{"formula": "Cs2Na2HfTe4", "sg": "C222, No. 21", "xc": "r²SCAN+rVV10", "volume of the unit cell (Z = 2) [Å³]": 764.5}